- MgFeCrO<sub>4</sub> (Imma, No. 74): r²SCAN+U and HSE06 electronic contribution to the dielectric constant 4.16, ionic dielectric constant 7.16, refraction index 2.04, Δn 0.016, below-gap reflectance 0.117, electronic part of the polarisability (α<sub>el</sub>) 9.09 Å³ per formula unit
- Sr<sub>3</sub>Au<sub>2</sub>Ge<sub>4</sub> (C2/m, No. 12): DFT (r2SCAN) shortest Ge–Ge distance 2.46 angstrom, shortest Au–Ge distance 2.51 angstrom, shortest Sr–Au distance 3.39 angstrom, shortest Sr–Ge distance 3.39 angstrom
- Y<sub>5</sub>Pt<sub>2</sub>In<sub>4</sub> (Pbam, No. 55): DFT (r2SCAN) K<sub>0</sub> 76 GPa
- Rb2IrCl4F2 (C2/m): r²SCAN+rVV10 distance to the convex hull 28 meV atom⁻¹, atomisation energy per atom 3.61 eV atom⁻¹, ρ 4.15 g/cm^3, formation enthalpy with spin-orbit coupling -1.823 eV atom⁻¹, cohesive energy with SOC 3.53 eV atom⁻¹
- SrB2S4 (R-3): DFT (r2SCAN) maximum phonon frequency 965 1/cm, highest LO phonon frequency at Γ 964 1/cm, average phonon frequency 346 1/cm, Debye temperature from the first moment of the phonon density of states 663 K, largest phonon band gap 339 1/cm, zero-point energy correction 64.3 meV atom⁻¹
- GdCo12B6 (R-3m): DFT (r2SCAN) ρ 8.29 g/cm^3, decomposition energy (negative if stable) 13 meV atom⁻¹, atomisation energy per atom 5.40 eV atom⁻¹, density of states at the Fermi level 0.58 per eV per atom
- YCrW<sub>2</sub>O<sub>8</sub> (P2/c, No. 13): r²SCAN+U number of 2p electrons per oxygen atom in filled states 4.9, O 2p-band center vs. VBM (occupied states) -4.80 eV
- Sc<sub>3</sub>TiO<sub>6</sub> (R-3, No. 148): r²SCAN+rVV10 ρ 4.00 g/cm^3, decomposition energy (negative if stable) 31 meV atom⁻¹, atomisation energy per atom 7.18 eV atom⁻¹
- K<sub>3</sub>NbO<sub>4</sub> (Imm2, No. 44): MACE-MPA-0 (machine-learned potential) (remark: without LO-TO splitting) top zone-centre optical mode 794 1/cm
- Pb2CdTeSe2 (C2): hybrid DFT (HSE06) theoretical band-gap energy 0.68 eV
- MnAl3, (100) film, about 9 Å thick, with In for the outermost Al: DFT-PBEsol nearest-neighbor distance averaged over all atoms 2.423 angstrom, vertical distance between the top and bottom atoms 8.357 angstrom, substituent–host nearest-neighbor distance in the film 2.646 angstrom
- PbNi2TiO6 (R3): r²SCAN+U maximum local moment m<sub>max</sub> 1.68 μ_B, saturation magnetization 0.00 T, min(E<sub>non</sub>-FM) − E<sub>FM</sub> -23 meV per magnetic atom
- BiTa7O19 (P-6c2): DFT (r2SCAN) band gap pressure coefficient 8.1 meV/GPa, theoretical slope of E<sub>g</sub> versus the natural logarithm of volume -1.63 eV, theoretical a<sub>V</sub> (lowest direct gap) -2.17 eV, bulk modulus 200 GPa
- HfZrAs<sub>2</sub>Se<sub>2</sub> (Imm2, No. 44): DFT (r2SCAN) worst-axis ρ<sub>0λ</sub> 286 ×10⁻¹⁶ Ω m²
- Y<sub>3</sub>IrPt<sub>2</sub>Sn<sub>3</sub> (P-62m, No. 189): DFT (r2SCAN) ħω_max 24 meV
- AlIrO3 (R3c): DFT (r2SCAN) theoretical direct gap E<sub>g</sub>^dir 2.53 eV
- amorphous Ge26As20Se54: r²SCAN+D3 (remark: a learned potential made the glass) formation energy per atom (ΔE<sub>f</sub>) -0.102 eV atom⁻¹
- PdNiSi<sub>4</sub> (R-3m, No. 166): hybrid DFT (HSE06) theoretical band-gap energy 0.00 eV
- sulvanite-type copper tantalum telluride: r²SCAN and r²SCAN+rVV10 (remark: signs depend on the cell's orientation) ionic contribution to the electro-optic coefficient r<sub>41</sub> -0.33 pm/V
- Mg<sub>4</sub>Cd<sub>3</sub>O<sub>7</sub> (I4/mmm, No. 139): DFT (r2SCAN) average volume per atom 11.2 Å3/atom
- LaPt4Al3 (R-3m), +2.25% biaxial strain in the (11-20) plane: hybrid DFT (HSE06) lowest zone-center optical phonon frequency (negative if imaginary) 61.38 1/cm
- hexagonal caesium manganese fluoride: r²SCAN + spin-orbit coupling magnetocrystalline anisotropy energy per unit volume -0.073 MJ/m³, magneto-crystalline anisotropy energy E<sub>MCA</sub> -0.039 meV per magnetic atom
- A15 V<sub>3</sub>Al, neutral vanadium vacancy, V-rich limit: DFT (r2SCAN) formation enthalpy 2.48 eV
- MnTa<sub>2</sub>S<sub>6</sub> (C2/m, No. 12): r²SCAN+rVV10 Pugh's ratio B/G 1.55, longitudinal sound velocity v<sub>L</sub> 3.87 km s⁻¹, v<sub>t</sub> 2.28 km s⁻¹, average speed of sound 2.52 km s⁻¹, θ<sub>Debye</sub> 279 K, theoretical minimum κ<sub>L</sub> 0.65 W/(m K)
- BiGaO<sub>3</sub> (R3c, No. 161), hole-type charge carriers: HSE06 + spin-orbit coupling thermoelectric power (TEP) at 900 K with doping of 1e+18 per cubic centimetre 853 uV/K, thermoelectric power (TEP) at 900 K with doping of 1e+19 per cubic centimetre 655 uV/K, thermoelectric power (TEP) at 900 K with doping of 1e+20 per cubic centimetre 456 uV/K, thermoelectric power (TEP) at 900 K with doping of 1e+21 per cubic centimetre 259 uV/K
- AuInGeO<sub>4</sub> (I-4, No. 82): PBEsol+U density of states within about 0.2 eV of the Fermi energy 0.373 states/eV per atom
- Nb<sub>3</sub>B<sub>4</sub> (Immm, No. 71): PBEsol+DMFT maximum long-time d-shell magnetic moment in the paramagnetic phase 0.056 μ_B, largest unscreened (instantaneous) d-shell local moment 1.683 μ_B, ratio of the quasiparticle effective mass to the band mass 1.065
- LaY<sub>7</sub>O<sub>12</sub> (I2<sub>1</sub>2<sub>1</sub>2<sub>1</sub>, No. 24), electrons in the conduction band: HSE06 + spin-orbit coupling thermoelectric power (TEP) at 300 K with doping of 1e+18 per cubic centimetre -416 uV/K, thermoelectric power (TEP) at 300 K with doping of 1e+19 per cubic centimetre -224 uV/K, thermoelectric power (TEP) at 300 K with doping of 1e+20 per cubic centimetre -75 uV/K
- Pb5SiC4 (R3m): r²SCAN+rVV10 enthalpy of formation 0.79 eV atom⁻¹
- LaPrTe<sub>2</sub> (R-3m, No. 166): r²SCAN+rVV10 plasma frequency anisotropy ω<sub>p</sub>,mid/ω<sub>p</sub>,max along the principal axes 1, solar absorptance α<sub>s</sub> (flat surface) 47 %, plasmonic FOM (−Re ε/Im ε) at 800 nm 1.47, R at 800 nm 66 %, reflectivity difference ΔR between polarisations at λ = 800 nm 10 points
- Mg<sub>2</sub>RhPd (P4/mmm, No. 123): DFT (r2SCAN) shear modulus of elasticity 59.9 GPa, tensile modulus 153 GPa, Poisson ratio 0.28, ρ 7.07 g/cm^3, bulk modulus 116 GPa, universal anisotropy index A^U 0.20
- Li2EuGeSe2S2 (C2): r²SCAN shifted to the HSE06 gap zero-frequency electronic refractive index 2.25, electronic contribution to the dielectric constant 5.08, index of refraction n for 589 nm light 2.50, birefringence Δn at long wavelengths 0.044, birefringence at a wavelength of 589 nm 0.052, lowest photon energy with direct absorption coefficient α<sub>dir</sub> ≥ 1 μm⁻¹ 2.06 eV